Q: What does AM05 give for Ru$_2$NiAl$_3$ in P4/mmm?
A: The unit cell volume (6 atoms) is 76.42 Å³ and the volume per atom is 12.74 Å³.

Task: estimate the r²SCAN result for BaAuO2 in C2/m.
Answer: unit cell volume (16 atoms) 289.3 Å³

Task: estimate the r²SCAN result for Ag2Tl2S3Se in P1.
Answer: cell volume V (8 atoms) 212.0 Å³

Q: What does PET-MAD-S 1.6 (machine-learned potential) give for AgPtCuAl in Pmmm?
A: The unit cell volume is 57.73 Å³ and the number of atoms in the cell is 4.

Task: estimate the r²SCAN+rVV10 result for Zr4AsTe5 in C2/m.
Answer: conventional cell volume (20 atoms) 544.6 Å³

Q: What does MACE-MPA-0+D3(BJ) (machine-learned potential) give for Li$_2$BiNbO$_6$ in Amm2?
A: The unit-cell volume is 298.8 Å³, the number of atoms in the cell is 20 and the volume per atom is 14.94 Å³.

Task: estimate the r²SCAN+rVV10 result for As2Sb2Se3 in C2/m.
Answer: unit cell volume (Z = 2) 357.3 Å³

Q: What does SG4 give for ordered AlP$_{0.25}$As$_{0.5}$Sb$_{0.25}$ in I-42m?
A: The unit cell volume (16 atoms) is 375.7 Å³ and the volume per atom is 23.48 Å³.

Task: estimate the PBEsol result for CuSnAgIn in Pmm2.
Answer: conventional cell volume 158.9 Å³ and number of atoms in the cell 8

Q: What does PBEsol give for CoAlO$_4$ in Cmmm?
A: The conventional cell volume (Z = 2) is 106.1 Å³.

Task: estimate the PET-MAD-S 1.6 (machine-learned potential) result for Ti$_3$Ga$_5$ in Pmmm.
Answer: unit cell volume (8 atoms) 124.3 Å³

Task: estimate the PBEsol result for LuTaO$_4$ (lutetium orthotantalate) in P2/c (remark: doubtful: it relaxed to a cell whose proportions differ from the given one's by over 8%).
Answer: volume of the conventional unit cell (12 atoms) 138.4 Å³ and volume per atom 11.53 Å³

Task: estimate the r²SCAN result for In3Al2N2As3 in Imm2.
Answer: unit cell volume 405.4 Å³ and number of formula units Z 2

Q: What does PBEsol give for TaNb$_2$Mo$_4$ in R3m?
A: The unit cell volume (hexagonal axes, 21 atoms) is 350.1 Å³.

Q: What does PET-OMat-S (machine-learned potential) give for rock-salt lanthanum monoantimonide?
A: The cell volume is 280.9 Å³ and the number of formula units Z is 4.

Q: What does PBEsol give for YSc$_2$InN$_4$ in P2/m?
A: The unit cell volume is 98.59 Å³ and the number of formula units Z is 1.